Calculated properties

We ran r²SCAN on β-SrCN2 (R-3m) and found that its cell volume V (hexagonal axes, Z = 3) is 207.0 Å³ and its volume per atom is 17.25 Å³.
We ran PET-OMat-S (machine-learned potential) on Na$_4$AgCl$_5$ (Immm) and found that its cell volume V (20 atoms) is 457.2 Å³ and its volume per atom is 22.86 Å³.
We ran r²SCAN on antiperovskite Co$_3$ZnN and found that its cell volume V (Z = 1) is 51.45 Å³.
When CaZrO$_3$ (R$\bar{3}$) is calculated with HSE, the cell volume V (hexagonal axes) is 409.1 Å³ and the number of atoms in the cell is 30.
When MgTaPtAu (I$\bar{4}$m2) is calculated with GGA-PBEsol, the cell volume V (32 atoms) is 523.7 Å³.
We ran rVV10 on HfSeHI (Cm) and found that its cell volume V (Z = 2) is 168.8 Å³.
We ran r²SCAN on Pd$_3$As$_2$Se (P6$_3$/mmc) and found that its cell volume V (Z = 2) is 213.6 Å³.
When K$_2$Mg$_3$Ga$_3$ (R3m) is calculated with PET-OMat-S (machine-learned potential), the cell volume V (hexagonal axes) is 575.1 Å³ and the number of formula units Z is 3.
We ran rVV10 on HfVS2Se2 (C2/m) and found that its cell volume V (Z = 2) is 261.9 Å³ and its volume per atom is 21.83 Å³.
When SrMgAl (P4/nmm) is calculated with HISS, the cell volume V (Z = 2) is 178.6 Å³.
When ordered InP$_{0.2}$Sb$_{0.8}$ (R3m) is calculated with GGA-PBEsol, the cell volume V (hexagonal axes, 30 atoms) is 980.9 Å³.
We ran GGA-PBE on ordered In$_{0.6}$Ga$_{0.4}$Sb$_{0.6}$As$_{0.4}$ (Imm2) and found that its cell volume V (20 atoms) is 628.6 Å³.